Within r2SCAN+rVV10, C11H15N5O2 [P-1, No. 2] is found to have an E_hull of 142 meV/atom, an E_coh per atom of 4.76 eV per atom and a crystallographic density D_x of 1.47 g/cm^3.
Within r²SCAN, Li8 Po1 Sb2 [Immm, No. 71] is found to have an E_hull of 19 meV/atom, an E_coh per atom of 2.60 eV per atom, a crystallographic density D_x of 3.89 g/cm^3 and an energy of formation including the spin-orbit interaction of -0.772 eV per atom.
SnH3F9 [Cc] was studied in r2SCAN+rVV10, where its E_hull equals 36 meV/atom, its E_coh per atom equals 3.20 eV per atom, its crystallographic density D_x equals 3.30 g/cm^3 and its energy of formation including the spin-orbit interaction equals -1.779 eV per atom.
P6 Sn2 Sr5 [Pbam, No. 55] was studied in r2SCAN+rVV10, where its E_hull equals 0.0 meV/atom, its E_coh per atom equals 3.97 eV per atom, its crystallographic density D_x equals 4.11 g/cm^3 and its energy of formation including the spin-orbit interaction equals -1.050 eV per atom.